Computed values

| Formula | Symmetry | System | Functional | Result |
|---|---|---|---|---|
| rock-salt TaC | Fm-3m | - | LDA (VWN)+SOC | density of states within about 0.2 eV of the Fermi level 0.325 states/eV per atom; mean Fermi velocity 9.199 10⁵ m/s |
| TaIrPtZn | #119 | - | PBEsol | density of states within about 0.2 eV of the Fermi level 0.264 states/eV per atom; mean Fermi velocity 3.327 10⁵ m/s; shear modulus (Hill average) 94.06 GPa; Young's modulus (Hill average) 252.2 GPa; elastic constant C11 321.6 GPa; elastic constant C12 245.8 GPa |
| WPd8 | #139 | - | PBEsol | density of states within about 0.2 eV of the Fermi level 0.798 states/eV per atom |
| Ti3Te | Pm-3n | -1% uniaxial strain along [001] | HSE06 | density of states within about 0.2 eV of the Fermi level 1.146 states/eV per atom; energy relative to the unstrained cell -0.324 meV/atom; uniaxial stress, positive in tension 0.552 GPa |
| TiVAl2 | P4/mmm | - | r²SCAN | density of states within about 0.2 eV of the Fermi level 0.623 states/eV per atom; mean Fermi velocity 3.568 10⁵ m/s |
| BaAgGa3 | #107 | shear strain of +3.38% between the [001] and [100] directions | PBEsol | density of states within about 0.2 eV of the Fermi level 0.417 states/eV per atom; energy relative to the unstrained cell 3.056 meV/atom; shear stress 1.249 GPa |
| Mo7Cu | P4/mmm | - | HSE06 | density of states within about 0.2 eV of the Fermi level 0.663 states/eV per atom |
| ZrCuSi2 | #129 | - | HSE06 | density of states within about 0.2 eV of the Fermi level 0.321 states/eV per atom |
| FeCo2Sn | #123 | (001)-plane biaxial strain: +0.8% | LDA | density of states within about 0.2 eV of the Fermi level 1.056 states/eV per atom; mean Fermi velocity 2.175 10⁵ m/s; spin polarisation near the Fermi level -61.88 %; largest spin moment on one atom 2.832 μB |
| Ti | #223 | - | PBEsol+SOC | density of states within about 0.2 eV of the Fermi level 2.403 states/eV per atom; largest spin moment on one atom 0.410 μB; largest orbital moment on one atom, in size 0.006 μB |
| YLiAu4 | R3m | - | SCAN | density of states within about 0.2 eV of the Fermi level 0.483 states/eV per atom |
| SiC | #115 | (001)-plane biaxial strain: +0.5% | r²SCAN | density of states within about 0.2 eV of the Fermi level 0.247 states/eV per atom; energy relative to the unstrained cell 0.442 meV/atom; mean in-plane stress, positive in tension 1.137 GPa |
| PdAu2Zn2 | #166 | at 3 GPa | LAK | density of states within about 0.2 eV of the Fermi level 0.209 states/eV per atom |
| Au3SF2 | #71 | - | HSE06+D3(BJ) | density of states within about 0.2 eV of the Fermi level 0.157 states/eV per atom |
| PrGaO3 | #221 | - | LDA | density of states within about 0.2 eV of the Fermi level 2.075 states/eV per atom; spin polarisation near the Fermi level 100 %; largest spin moment on one atom 1.968 μB |
| IrPtGe2Si2 | #166 | - | LDA | density of states within about 0.2 eV of the Fermi level 0.217 states/eV per atom |